First-principles data

* spodumene (LiAlSi2O6): PBE ΔHf -2.76 eV/atom; vs experiment: formation enthalpy = -730.1 kcal/mol, or -3.166 eV/atom (α spodumene, 298 K)
* trigonal silver antimony selenide (space group P-3m1, #164): HSEsol ΔHf -0.19 eV/atom; vs experiment: AgSbSe2 (Fm-3m): formation enthalpy = -91 kJ/mol (298 K, EMF)
* MoPo3O9 (space group R-3): r²SCAN+rVV10 ε(0) 61.5
* orthorhombic RaTiO3 (space group Cmcm, #63): r²SCANh E_compound − E_competing phases 22 meV/atom
* rhombohedral PbSn (space group R-3m, #166), In dopant on a Pb site, sublattice concentration 1/16: PBE (remark: doubtful: it includes the strain energy of another functional's geometry) substitutional energy -0.12 eV
* monoclinic BaAlBO4 (space group P21/c, #14): r2SCAN V/N 12.7 Å³ per atom
* hexagonal TiNb2N3 (space group P-6m2, #187): r2SCAN electron-phonon resistivity at 300 K 58.7 micro-ohm cm
* AlB2-type BaGa2: r²SCAN+rVV10, from the Fermi surface mean intraband plasma frequency 2.99 eV